DFT results

* Cu2MoBr6 (C2/m): r2SCAN+U+rVV10 heat of formation -0.57 eV per atom
* CdLi2SiTe4 (No. 1): r2SCAN (remark: doubtful: it includes the strain energy of another functional's geometry) heat of formation -0.57 eV per atom
* Hf0.5Zr0.5CuSi2 (No. 129), configurationally random alloy: r2SCAN heat of formation -0.51 eV per atom
* Ba2NaO6Pu (No. 225): r2SCAN heat of formation -2.79 eV per atom
* Bi2GeSTl4 (No. 121): SCAN+rVV10 heat of formation 0.12 eV per atom
* Al3InLa4 (No. 166): r2SCAN heat of formation -0.44 eV per atom
* Pt3SiSn2Ti3 (No. 156): r2SCAN heat of formation -0.96 eV per atom
* Ca3Co8GaGe7KSr (No. 107): r2SCAN+rVV10 heat of formation -0.31 eV per atom
* Ni3Ta4 (No. 191): LDA (remark: doubtful: it includes the strain energy of another functional's geometry) heat of formation -0.22 eV per atom
* pyrite-type ZnSe2 (Pa-3): r2SCAN heat of formation -0.43 eV per atom
* In6Ni (No. 123): LDA (remark: doubtful: it includes the strain energy of another functional's geometry) heat of formation -0.01 eV per atom
* Sr3Zn2Al3 (Cmcm): r2SCAN heat of formation -0.26 eV per atom